DFT results

formula & symmetry & theory & remark & result \\
\hline
Ba$_2$Fe$_2$O$_7$ & Fd$\bar{3}$m, #227 & r²SCAN & doubtful: the cells may be in different spin or electronic states, so their differences needn't come from the stated change; another spin order may be lower & total spin moment per formula unit 6.57 μB \\
TiPbCSn & P3m1, #156 & PBEsol & another spin order may be lower & total spin moment 1.05 μB per formula unit \\
H$_4$CuO$_2$Br$_2$ & C2/m, #12 & HLE16 & not the ground state & magnetic moment per formula unit 1.00 μB \\
Mn$_5$MoSi$_2$ & P$\bar{4}$m2, #115 & PBEsol & - & net moment per formula unit 0.00 μB \\